First-principles data

tetragonal In2TeO6 (P4_2/mnm, no. 136)
functional: HSE
net moment: 0.00 μB/atom

YbCr2Si2 (I4/mmm)
functional: r²SCAN
net moment: 0.06 μB/atom